{"compound": "SnTeSe4", "space_group": "C2/m", "method": "r2SCAN+SOC", "remark": "The undoped crystal's own electrons and holes change the coefficient by 10 μV/K or more up to 10¹⁸ per cm³ at 300 K, up to 10¹⁹ at 600 K and up to 10²⁰ at 900 K, and the second set's often at heavier doping and lower temperature too. Those values, of which some even have their sign reversed, hang on the gap, and on giving electrons and holes the same relaxation time. r2SCAN usually makes a gap too narrow. HSE06 gives these bands a gap of 0.47 eV", "Seebeck coefficient α (undoped, direction of maximum σ, T = 300 K) [μV/K]": 144, "Seebeck coefficient α (undoped, direction of maximum σ, T = 600 K) [μV/K]": 73, "Seebeck coefficient α (undoped, direction of maximum σ, T = 900 K) [μV/K]": 31, "thermopower S at 300 K (undoped, direction of second-highest electrical conductivity) [μV/K]": -268, "thermopower S at 600 K (undoped, direction of second-highest electrical conductivity) [μV/K]": -194, "thermopower S at 900 K (undoped, direction of second-highest electrical conductivity) [μV/K]": -155}
{"compound": "rhombohedral tellurium", "space_group": "R3̄, rhombohedral", "method": "HSE06+SOC", "Seebeck coefficient S_a of the undoped material at 600 K [μV/K]": 47, "Seebeck coefficient S_a of the undoped material at 900 K [μV/K]": 65, "intrinsic Seebeck coefficient along the c axis at 600 K [μV/K]": -79, "intrinsic Seebeck coefficient along the c axis at 900 K [μV/K]": -79}
{"compound": "tetragonal Ca₂Mg₂As₂O", "space_group": "I4/mmm, tetragonal", "method": "r2SCAN+SOC", "Seebeck coefficient S_a of the undoped material at 900 K [μV/K]": -389, "intrinsic Seebeck coefficient along the c axis at 900 K [μV/K]": -149}
{"compound": "rhombohedral cadmium orthotellurate", "space_group": "R3̄, rhombohedral", "method": "r2SCAN+SOC", "remark": "The undoped crystal's own electrons and holes change the coefficient by 10 μV/K or more up to 10¹⁸ per cm³ at 900 K, and the second set's often at heavier doping and lower temperature too. Those values hang on the gap, and on giving electrons and holes the same relaxation time. r2SCAN usually makes a gap too narrow. HSE06 gives these bands a gap of 2.44 eV", "thermoelectric power of the undoped crystal at 900 K [μV/K]": -665}
{"compound": "PrP", "space_group": "Fm-3m", "method": "HSE", "thermoelectric power of the undoped crystal at 300 K [μV/K]": -3, "thermoelectric power of the undoped crystal at 600 K [μV/K]": -6, "thermoelectric power of the undoped crystal at 900 K [μV/K]": -8}
{"compound": "La2Te2S", "space_group": "Cmc21", "method": "r2SCAN+SOC", "Seebeck coefficient S_a of the undoped material at 900 K [μV/K]": -502, "undoped b-axis Seebeck coefficient at 900 K [μV/K]": -561, "intrinsic Seebeck coefficient along the c axis at 900 K [μV/K]": -251}
{"compound": "rhombohedral gallium(II) telluride", "space_group": "R3̄m, rhombohedral", "method": "HSE06+SOC", "thermoelectric power of the undoped crystal at 600 K [μV/K]": -69, "thermoelectric power of the undoped crystal at 900 K [μV/K]": -79}
{"compound": "monoclinic BiSc₃S₆", "space_group": "P2₁/m, monoclinic", "method": "HSE06+SOC", "thermopower S at 900 K (undoped, direction of second-highest electrical conductivity) [μV/K]": 894, "intrinsic thermopower along the third most conductive direction at 900 K [μV/K]": 900}
{"compound": "tetragonal BeZnSi₂P₄", "space_group": "I4̄, tetragonal", "method": "HSE06+SOC", "thermoelectric power of the undoped crystal at 900 K [μV/K]": -149}
{"compound": "CuPSe", "space_group": "Pnma", "method": "r2SCAN+SOC", "remark": "The undoped crystal's own electrons and holes change the coefficient by 10 μV/K or more up to 10²¹ per cm³ at 300 K, up to 10²¹ at 600 K and up to 10²¹ at 900 K, and the second set's often at heavier doping and lower temperature too. Those values, of which some even have their sign reversed, hang on the overlap, and on giving electrons and holes the same relaxation time. r2SCAN can close a real gap", "Seebeck coefficient S_a of the undoped material at 300 K [μV/K]": 3, "Seebeck coefficient S_a of the undoped material at 600 K [μV/K]": 45, "Seebeck coefficient S_a of the undoped material at 900 K [μV/K]": 83, "undoped b-axis Seebeck coefficient at 300 K [μV/K]": -36, "undoped b-axis Seebeck coefficient at 600 K [μV/K]": -59, "undoped b-axis Seebeck coefficient at 900 K [μV/K]": -71}
{"compound": "CsGa3", "space_group": "I-4m2", "method": "r2SCAN+SOC", "remark": "The undoped crystal's own electrons and holes change the coefficient by 10 μV/K or more up to 10¹⁹ per cm³ at 600 K and up to 10²⁰ at 900 K, and the second set's often at heavier doping and lower temperature too. Those values hang on the gap, and on giving electrons and holes the same relaxation time. r2SCAN usually makes a gap too narrow. HSE06 gives these bands a gap of 0.43 eV", "Seebeck coefficient S_a of the undoped material at 300 K [μV/K]": 84, "Seebeck coefficient S_a of the undoped material at 600 K [μV/K]": 88, "Seebeck coefficient S_a of the undoped material at 900 K [μV/K]": 64, "intrinsic Seebeck coefficient along the c axis at 300 K [μV/K]": -210, "intrinsic Seebeck coefficient along the c axis at 600 K [μV/K]": -160, "intrinsic Seebeck coefficient along the c axis at 900 K [μV/K]": -156}
{"compound": "orthorhombic TaCoSi", "space_group": "Pnma, orthorhombic", "method": "HSE06+SOC", "thermoelectric power of the undoped crystal at 300 K [μV/K]": 10, "thermoelectric power of the undoped crystal at 600 K [μV/K]": 5, "thermoelectric power of the undoped crystal at 900 K [μV/K]": -1}
{"compound": "half-Heusler TaFeSb", "method": "r2SCAN+SOC", "remark": "The undoped crystal's own electrons and holes change the coefficient by 10 μV/K or more up to 10¹⁸ per cm³ at 900 K, and the second set's often at heavier doping and lower temperature too. Those values hang on the gap, and on giving electrons and holes the same relaxation time. HSE06 gives these bands a gap of 1.57 eV", "thermoelectric power of the undoped crystal at 600 K [μV/K]": -351, "thermoelectric power of the undoped crystal at 900 K [μV/K]": -168}
{"compound": "tetragonal AgCu₂TaSe₄", "space_group": "P4̄2m, tetragonal", "method": "r2SCAN+SOC", "thermoelectric power of the undoped crystal at 900 K [μV/K]": 224}
{"compound": "rhombohedral Zn₃In₂Te₆", "space_group": "R3, rhombohedral", "method": "HSE06+SOC", "Seebeck coefficient S_a of the undoped material at 900 K [μV/K]": -429, "intrinsic Seebeck coefficient along the c axis at 900 K [μV/K]": -83}
{"compound": "rhombohedral GeSbTe₃", "space_group": "R3̄, rhombohedral", "method": "r2SCAN+SOC", "remark": "The undoped crystal's own electrons and holes change the coefficient by 10 μV/K or more up to 10¹⁸ per cm³ at 300 K, up to 10¹⁹ at 600 K and up to 10²⁰ at 900 K, and the second set's often at heavier doping and lower temperature too. Those values, of which some even have their sign reversed, hang on the gap, and on giving electrons and holes the same relaxation time. r2SCAN usually makes a gap too narrow. HSE06 gives these bands a gap of 0.34 eV", "Seebeck coefficient S_a of the undoped material at 300 K [μV/K]": -285, "Seebeck coefficient S_a of the undoped material at 600 K [μV/K]": -137, "Seebeck coefficient S_a of the undoped material at 900 K [μV/K]": -97, "intrinsic Seebeck coefficient along the c axis at 300 K [μV/K]": 56, "intrinsic Seebeck coefficient along the c axis at 600 K [μV/K]": 100, "intrinsic Seebeck coefficient along the c axis at 900 K [μV/K]": 86}
{"compound": "orthorhombic YbIn₂Se₄", "space_group": "Cccm, orthorhombic", "method": "r2SCAN+SOC", "remark": "The undoped crystal's own electrons and holes change the coefficient by 10 μV/K or more up to 10²¹ per cm³ at 300 K, up to 10²¹ at 600 K and up to 10²¹ at 900 K, and the second set's often at heavier doping and lower temperature too. Those values, of which some even have their sign reversed, hang on the overlap, and on giving electrons and holes the same relaxation time. r2SCAN can close a real gap. HSE06 gives these bands a gap of 0.88 eV; The holes are so heavy that they may hop rather than move in bands, which the calculation assumes", "intrinsic Seebeck coefficient along the c axis at 300 K [μV/K]": -82, "intrinsic Seebeck coefficient along the c axis at 600 K [μV/K]": -55, "intrinsic Seebeck coefficient along the c axis at 900 K [μV/K]": -63}
{"compound": "monoclinic Ag₄CdGe₂S₇", "space_group": "Cc, monoclinic", "method": "r2SCAN+SOC", "remark": "The undoped crystal's own electrons and holes change the coefficient by 10 μV/K or more up to 10¹⁸ per cm³ at 900 K, and the second set's often at heavier doping and lower temperature too. Those values hang on the gap, and on giving electrons and holes the same relaxation time. r2SCAN usually makes a gap too narrow. HSE06 gives these bands a gap of 1.85 eV", "Seebeck coefficient α (undoped, direction of maximum σ, T = 900 K) [μV/K]": -610, "thermopower S at 900 K (undoped, direction of second-highest electrical conductivity) [μV/K]": -584, "intrinsic thermopower along the third most conductive direction at 900 K [μV/K]": -561}